According to r2SCAN+U, potassium tetrafluoromanganate(III) (No. 36) has a largest atomic moment of 3.23 μB, a magnetisation of 0.00 T and a lead of parallel spins over the best other order of -10 meV per magnetic atom. Experimentally, KMnF4 (phase not stated) has an ordered moment of 2.83 μB (for Mn, 1.5 K, neutron powder diffraction).
According to DFT (PBE), ErRuSn (No. 189) has a bulk modulus of 108 GPa.